Within GGA-PBEsol, tetragonal Ti$_{2}$IrPtNi$_{2}$Al$_{2}$ [P$\bar{4}$m2, #115] is found to have a cell volume V of 108.4 Å³, a number of atoms in the cell of 8 and a volume per atom of 13.55 Å³.
orthorhombic Mg2ZnCdTi2O8 [Imm2] was studied in PBE0, where its unit cell volume equals 314.3 Å³ and its number of formula units Z equals 2.
orthorhombic TiVW [Imma, #74] was studied in r²SCAN, where its conventional cell volume (Z = 4) equals 190.4 Å³.
monoclinic ordered GaP$_{0.2}$As$_{0.6}$Sb$_{0.2}$ [Cm, #8] was studied in HSE, where its unit-cell volume equals 469.8 Å³ and its number of atoms in the cell equals 20.